First-principles data

| crystal | symmetry | method | result |
|---|---|---|---|
| Ti₃Fe₄Ge₂Si₂ | Immm | r2SCAN meta-GGA | occupation n_4p per Ge atom 3.2; occupied Ge 4p band center relative to the Fermi level -3.44 eV; occupation n_3p per Si atom 3.2; occupied Si 3p band center relative to the Fermi level -4.04 eV |
| IrPt₂B₂ | C2/m | r2SCAN meta-GGA | occupation n_5d per Ir atom 7.8; occupied Ir 5d band center relative to the Fermi level -4.06 eV; occupation n_5d per Pt atom 8.8; occupied Pt 5d band center relative to the Fermi level -3.98 eV; occupation n_2p per B atom 2.4; occupied B 2p band center relative to the Fermi level -5.81 eV |
| ZrCoCuIn | F4̄3m | r2SCAN meta-GGA | occupation n_4d per Zr atom 3.3; occupied Zr 4d band center relative to the Fermi level -2.48 eV; occupation n_3d per Co atom 7.8; occupied Co 3d band center relative to the Fermi level -2.39 eV; occupation n_3d per Cu atom 9.7; occupied Cu 3d band center relative to the Fermi level -3.62 eV |
| Ba₂NiPd | R3m | r2SCAN+rVV10 | occupation n_5p per Ba atom 6.0; occupied Ba 5p band center relative to the Fermi level -14.07 eV; occupation n_3d per Ni atom 9.1; occupied Ni 3d band center relative to the Fermi level -1.32 eV; occupation n_4d per Pd atom 9.5; occupied Pd 4d band center relative to the Fermi level -3.23 eV |
| C₁₇H₁₈N₂O₃ | P1̄ | r2SCAN+rVV10 | occupation n_2p per N atom 2.7; barycentre of the filled part of the N 2p band referenced to the valence band edge Ev -6.49 eV |
| Sr₄MnTiO₈ | Cmmm | r2SCAN+U | occupation n_3d per Mn atom 4.8; barycentre of the filled part of the Mn 3d band referenced to the valence band edge Ev -3.76 eV; occupation n_3d per Ti atom 2.0; barycentre of the filled part of the Ti 3d band referenced to the valence band edge Ev -3.02 eV; occupation n_2p per O atom 5.2; barycentre of the filled part of the O 2p band referenced to the valence band edge Ev -1.80 eV |
| C5H7FO4 | P21/c | r2SCAN+rVV10 | occupation n_2p per F atom 5.3; barycentre of the filled part of the F 2p band referenced to the valence band edge Ev -4.35 eV |
| Rb₂SiTeSeS | C2/m | r2SCAN+rVV10 | occupation n_4p per Rb atom 6.0; barycentre of the filled part of the Rb 4p band referenced to the valence band edge Ev -10.57 eV; occupation n_3p per Si atom 2.3; occupation n_5s per Te atom 1.8; barycentre of the filled part of the Te 5s band referenced to the valence band edge Ev -9.75 eV; occupation n_5p per Te atom 4.8 |
| MgCr2S4 | P-3m1 | r2SCAN+rVV10 | occupation n_3d per Cr atom 4.7; barycentre of the filled part of the Cr 3d band referenced to the valence band edge Ev -2.66 eV; occupation n_3p per S atom 4.8; barycentre of the filled part of the S 3p band referenced to the valence band edge Ev -3.65 eV |
| NaU2O2Br6 | Immm | r2SCAN+rVV10 | occupation n_6d per U atom 1.7; barycentre of the filled part of the U 6d band referenced to the valence band edge Ev -4.20 eV; occupation n_5f per U atom 2.8; barycentre of the filled part of the U 5f band referenced to the valence band edge Ev -1.72 eV; occupation n_2p per O atom 4.4; barycentre of the filled part of the O 2p band referenced to the valence band edge Ev -4.65 eV |
| Y₂Ni₃Ga | P6₃/mmc | r2SCAN meta-GGA | occupation n_4d per Y atom 2.3; occupied Y 4d band center relative to the Fermi level -2.38 eV; occupation n_3d per Ni atom 8.8; occupied Ni 3d band center relative to the Fermi level -1.93 eV; occupation n_4s per Ga atom 1.2; occupied Ga 4s band center relative to the Fermi level -7.13 eV |
| Ba₃Pt₂ | R3̄c | r2SCAN meta-GGA | occupation n_5p per Ba atom 6.0; occupied Ba 5p band center relative to the Fermi level -13.92 eV; occupation n_5d per Pt atom 9.6; occupied Pt 5d band center relative to the Fermi level -2.67 eV |
| Rb₃Mg₂US₆ | C2/m | r2SCAN+rVV10 | occupation n_4p per Rb atom 6.0; barycentre of the filled part of the Rb 4p band referenced to the valence band edge Ev -10.79 eV; occupation n_6d per U atom 2.6; occupation n_5f per U atom 2.8; barycentre of the filled part of the U 5f band referenced to the valence band edge Ev -0.82 eV; occupation n_3p per S atom 5.0 |
| Tl₃Cr₂HfSe₆ | C2/m | r2SCAN meta-GGA | occupation n_4p per Se atom 4.6; occupied Se 4p band center relative to the Fermi level -3.53 eV |
| Tl₄VF₇ | C2/m | r2SCAN+U | occupation n_6s per Tl atom 1.8; barycentre of the filled part of the Tl 6s band referenced to the valence band edge Ev -3.86 eV; occupation n_6p per Tl atom 0.5; barycentre of the filled part of the Tl 6p band referenced to the valence band edge Ev -4.30 eV; occupation n_3d per V atom 2.9; barycentre of the filled part of the V 3d band referenced to the valence band edge Ev -2.30 eV |
| Ba₅Sn₂Te₂ | Cmce | r2SCAN+rVV10 | occupation n_5p per Ba atom 6.0; barycentre of the filled part of the Ba 5p band referenced to the valence band edge Ev -14.26 eV; occupation n_5s per Sn atom 1.7; barycentre of the filled part of the Sn 5s band referenced to the valence band edge Ev -6.56 eV; occupation n_5p per Sn atom 4.1; barycentre of the filled part of the Sn 5p band referenced to the valence band edge Ev -1.14 eV |
| RbBi(SeO₄)₂ | R3̄ | r2SCAN meta-GGA | occupation n_4p per Rb atom 6.0; barycentre of the filled part of the Rb 4p band referenced to the valence band edge Ev -8.11 eV; occupation n_6s per Bi atom 1.9; barycentre of the filled part of the Bi 6s band referenced to the valence band edge Ev -7.79 eV; occupation n_6p per Bi atom 1.1; barycentre of the filled part of the Bi 6p band referenced to the valence band edge Ev -4.38 eV |
| LaNb₂Fe₉ | R3̄m | r2SCAN meta-GGA | occupation n_5d per La atom 2.8; occupied La 5d band center relative to the Fermi level -2.64 eV; occupation n_4f per La atom 0.3; occupied La 4f band center relative to the Fermi level -1.66 eV; occupation n_4d per Nb atom 4.3; occupied Nb 4d band center relative to the Fermi level -2.53 eV |
| UHfS₄ | Imma | r2SCAN+rVV10 | occupation n_6d per U atom 2.3; occupation n_5f per U atom 2.9; occupied U 5f band center relative to the Fermi level -1.16 eV; occupation n_5d per Hf atom 2.6; occupation n_3p per S atom 4.5; occupied S 3p band center relative to the Fermi level -3.30 eV |
| TbMoO₄Cl | C2/m | r2SCAN meta-GGA | occupation n_3p per Cl atom 5.5; barycentre of the filled part of the Cl 3p band referenced to the valence band edge Ev -1.03 eV |
| NaScPuBr₆ | P3̄1c | r2SCAN+U | occupation n_3d per Sc atom 1.6; occupation n_6d per Pu atom 1.5; occupation n_5f per Pu atom 5.7; barycentre of the filled part of the Pu 5f band referenced to the valence band edge Ev -0.95 eV; occupation n_4p per Br atom 5.4; barycentre of the filled part of the Br 4p band referenced to the valence band edge Ev -4.58 eV |
| ScPdIn | P-62m | r2SCAN meta-GGA | occupation n_5p per In atom 2.5; occupied In 5p band center relative to the Fermi level -2.49 eV |
| Ce3PdIn11 | P4/mmm | r2SCAN meta-GGA | occupation n_5d per Ce atom 2.5; occupied Ce 5d band center relative to the Fermi level -2.24 eV; occupation n_4f per Ce atom 1.1; occupied Ce 4f band center relative to the Fermi level -0.43 eV; occupation n_4d per Pd atom 9.3; occupied Pd 4d band center relative to the Fermi level -3.63 eV |
| CaMg₃₀CoO₃₂ | P4/mmm | r2SCAN+U | occupation n_3d per Co atom 7.2; barycentre of the filled part of the Co 3d band referenced to the valence band edge Ev -2.30 eV; occupation n_2p per O atom 5.5; barycentre of the filled part of the O 2p band referenced to the valence band edge Ev -2.52 eV |